DFT results

r2SCAN+rVV10 with HSE06 band edges predicts that europium incorporated on the antimony sublattice in orthorhombic InSbS₃ (Pnma) has a unpaired electrons (charge 0) of 6 and a unpaired electrons (charge -1) of 7.

r2SCAN with HSE06 band edges gives O on Te's site in CoGeTe (Pbca) a unpaired electrons (charge +1) of 1, a unpaired electrons (charge 0) of 0.00 and a unpaired electrons (charge -1) of 1.